Formula & Symmetry & Method & Result \\
\hline
chalcopyrite copper thiogallate & - & PBE & volume of the unit cell 307.0 Å³; number of formula units Z 4; volume per atom 19.19 Å³ \\
Ag2CdSiSe4 & Pmn21 & HSE06 & unit cell volume 414.7 Å³; number of formula units Z 2; volume per atom 25.92 Å³ \\
In$_4$BPAs$_4$ & Imm2, orthorhombic & PBEsol & volume of the conventional unit cell 482.8 Å³; number of atoms in the cell 20; volume per atom 24.14 Å³ \\
Sr$_4$In$_2$Au$_6$Sn$_3$Ge$_5$ & Fmm2, orthorhombic & r2SCAN & unit cell volume 1877 Å³; number of formula units Z 4 \\